Simulation summary

Task: estimate the SCAN+rVV10 result for orthorhombic CsSnBr3 (Pnma).
Answer: unit cell volume (Z = 4) 718.8 Å³

Q: What does DFT-r2SCAN give for cubic titanium trialuminide?
A: The unit cell volume is 61.92 Å³ and the number of formula units Z is 1.

Task: estimate the PET-OMat-S (machine-learned potential) result for Lu2S2Te (P-3m1).
Answer: unit cell volume 126.6 Å³ and number of formula units Z 1

Q: What does PET-MAD-S 1.6 (machine-learned potential) give for barium hydride nitride (Ba$_2$NH) (No. 164)?
A: The unit cell volume (4 atoms) is 92.62 Å³.